DFT results

ScBiAl2O6 (R3) by PET-OMat-S (machine-learned potential) → volume of the conventional unit cell (hexagonal axes, 30 atoms) 321.1 Å³
VSnS$_2$Se$_2$ (P2/m) by r2SCAN+D3(BJ) → volume of the conventional unit cell (Z = 1) 131.5 Å³, volume per atom 21.91 Å³
GaIn$_3$As$_3$Sb (Cm) by WC → volume of the conventional unit cell 461.4 Å³, number of atoms in the cell 16
L12 TiPd3 (Pm-3m) by GGA-PBEsol → volume of the conventional unit cell 57.84 Å³, number of atoms in the cell 4, volume per atom 14.46 Å³